DFT results

BaPd4SnAs2 [#123] | r2SCAN | Im ε_inter at ħω = 3 eV 7.7 | Im ε_inter at ħω = 5 eV 7.2
NiCu2Au [#119] | r2SCAN | density of states at the Fermi energy including spin-orbit interaction 0.48 per eV per atom
MgCoP2O7 (magnesium cobalt pyrophosphate) [#2] | r2SCAN+U | mean-field transition temperature TMF 7.5 K | paramagnetic Curie temperature θp -4.3 K
CdSiP2 (cadmium silicon phosphide) [#33] | HSEsol (remark: without LO-TO splitting) | highest-frequency Γ mode without LO–TO splitting 511 cm^-1